{"formula": "Sr2ScO4", "sg": "I4/mmm, no. 139", "xc": "SevenNet-0 (machine-learned potential)", "cell volume V (Z = 2) [Å³]": 216.4, "volume per atom [Å³]": 15.46}
{"formula": "HfTcFeSb", "sg": "F-43m", "xc": "DFT (r2SCAN)", "conventional cell volume [Å³]": 251.2, "number of atoms in the cell": 16}
{"formula": "SnHBr3", "sg": "P21/c", "xc": "r2SCAN+rVV10", "unit-cell volume (20 atoms) [Å³]": 576.2, "volume per atom [Å³]": 28.81}
{"formula": "HgAuSI", "sg": "Pbcm, no. 57", "xc": "r2SCAN+rVV10", "cell volume (Z = 4) [Å³]": 489.1}
{"formula": "rock salt AgCl", "sg": "Fm-3m, no. 225", "xc": "DFT (LDA)", "volume of the conventional unit cell [Å³]": 156.3, "number of atoms in the cell": 8}
{"formula": "Y3Ni13B2", "sg": "P6/mmm, no. 191", "xc": "DFT (PBEsol)", "volume of the unit cell (18 atoms) [Å³]": 221.9, "volume per atom [Å³]": 12.33}
{"formula": "Sr5Mg24Si18", "sg": "Cmmm, no. 65", "xc": "DFT (LDA)", "unit cell volume [Å³]": 2013, "number of formula units Z": 2}
{"formula": "wurtzite ZnS", "xc": "DFT (r2SCAN)", "unit-cell volume (Z = 2) [Å³]": 78.28, "volume per atom [Å³]": 19.57}
{"formula": "MgHg2ZnSe4", "sg": "I-42m, no. 121", "xc": "DFT (r2SCAN)", "unit-cell volume (16 atoms) [Å³]": 431.2, "volume per atom [Å³]": 26.95}
{"formula": "MgZr2Ru5B2", "sg": "P4/mbm, no. 127", "xc": "DFT (r2SCAN)", "unit cell volume [Å³]": 272.4, "number of atoms in the cell": 20}
{"formula": "V4WRu3", "sg": "Im-3m, no. 229", "xc": "r2SCAN+rVV10", "cell volume V (16 atoms) [Å³]": 216.3, "volume per atom [Å³]": 13.52}
{"formula": "Ag2GaBS4", "sg": "C2, no. 5", "xc": "DFT (r2SCAN)", "unit-cell volume [Å³]": 299.9, "number of atoms in the cell": 16}
{"formula": "In4NPAs2", "sg": "P-42m, no. 111", "xc": "mBEEF", "unit cell volume [Å³]": 193.7, "number of formula units Z": 1, "volume per atom [Å³]": 24.21}
{"formula": "ScPo", "sg": "P6_3/mmc, no. 194", "xc": "DFT (PBEsol)", "volume of the unit cell [Å³]": 107.6, "number of atoms in the cell": 4, "volume per atom [Å³]": 26.91}
{"formula": "Ti3ReNi2", "sg": "P4/mmm, no. 123", "xc": "hybrid DFT (HSE06)", "unit cell volume [Å³]": 83.43, "number of formula units Z": 1}
{"formula": "Cs2GaH3", "sg": "P-3m1", "xc": "HSEsol", "unit cell volume [Å³]": 306.0, "number of formula units Z": 2}